DFT results

Sr3Pt8Bi [R3m] / DFT (r2SCAN) / resistivity times mean free path along worst axis: 23.5 ×10⁻¹⁶ Ω m²
cubic PbSe(100) covered by cubic Si(100) / r2SCAN+rVV10 / work of separation: 0.988 J/m² / shortest distance across: 2.29 Å / interface dipole: 0.506 eV
Cu2CTe3 [P3121, #152] / r2SCAN+rVV10 / density: 5.72 g/cm³ / energy above competing phases: 317 meV/atom / cohesive energy: 3.64 eV/atom / states at Fermi level: 0.47 per eV per atom
C13H7ClF3NO2S [P-1, #2] / r2SCAN+rVV10 / energy above hull: 383 meV/atom / cohesive energy: 5.07 eV/atom / density: 1.79 g/cm³
Bi3Pd3Sr2 [Immm, #71] / r2SCAN+rVV10 / reflectance (450 nm): 47 % / reflectance (550 nm): 43 % / reflectance (633 nm): 46 % / reflectance (650 nm): 46 %
BiAgCaF6 [P42nm, #102] / r2SCAN shifted to the HSE06 gap / onset of direct absorption at 1 per μm: 5.26 eV / calculated onset above band gap: 0.12 eV / onset of direct absorption at 10 per μm: 6.30 eV / direct absorption at 589 nm: 0.00 per μm / efficiency of an ideal solar cell 0.5 μm thick by direct absorption: 0.0 %
dipotassium tungstate [C2/m, #12], holes / r2SCAN with spin–orbit coupling / Seebeck coefficient at 300 K (doping 1e+18 per cm³): 648 μV/K / Seebeck coefficient at 300 K (doping 1e+19 per cm³): 450 μV/K / Seebeck coefficient at 300 K (doping 1e+20 per cm³): 256 μV/K / Seebeck coefficient at 300 K (doping 1e+21 per cm³): 89 μV/K
Sr2IrZn3 [Fmmm] / DFT (r2SCAN) / interband ε2 (3 eV): 9.4 / interband ε2 (5 eV): 2.5
NiCo5PdPt5 [Cm, #8] / EAM (force field) / volume: 13 Å³ per atom
Sn4GeTe4Se [R3m], electrons / HSE06 with spin–orbit coupling / Seebeck coefficient at 300 K (doping 1e+18 per cm³): -314 μV/K / Seebeck coefficient at 300 K (doping 1e+19 per cm³): -179 μV/K / Seebeck coefficient at 300 K (doping 1e+20 per cm³): -95 μV/K
Cs6CaF8 [R-3] / DFT (r2SCAN) / electron mass (in the ab plane): 0.59 m_e / electron mass (along c): 0.67 m_e
TaScC [Pmmn, #59] / DFT (r2SCAN) (remark: metallic, and in good metals electrons carry most of the heat) / bulk over shear modulus: 1.57 / longitudinal sound speed: 5.41 km/s / transverse sound speed: 3.17 km/s / mean sound speed: 3.52 km/s / Debye temperature: 421 K / minimum lattice thermal conductivity: 1.1 W/(m K)
Pu2PdBaS4 [Cmcm, #63] / DFT (r2SCAN) / electrons per atom (filled shells, Ba 5p): 6.0 / electrons per atom (filled shells, Pd 4d): 9.2 / electrons per atom (filled shells, Pu 6d): 2.1 / electrons per atom (filled shells, Pu 5f): 5.3
cubic BaO(100) covered by cubic ZnSe(100) / r2SCAN+rVV10 / work of separation: 1.11 J/m² / shortest distance across: 1.94 Å / interface dipole: 2.61 eV
In3PdNi2Y3 [P-62m, #189] / DFT (r2SCAN) / reflectance (450 nm): 52 % / reflectance (550 nm): 53 % / reflectance (633 nm): 49 % / reflectance (650 nm): 50 %
C2Cl6Zn [P21/c], at 2 GPa / rVV10 / mean electron effective mass: 1.17 electron masses